First-principles data

indium tin sulfide InSnS3 [P-31m] by BEEF-vdW → unit cell volume 271.9 Å³, number of atoms in the cell 10
NiGa5 intermetallic [I4/mcm] by r²SCAN → unit cell volume 378.2 Å³, number of formula units Z 4
In2CF2 [P-3m1] by GGA-PBEsol → unit cell volume (Z = 1) 65.59 Å³, volume per atom 13.12 Å³
potassium platinum chloride K2PtCl4 [P4/mmm] by GGA-PBE → unit cell volume 216.7 Å³, number of atoms in the cell 7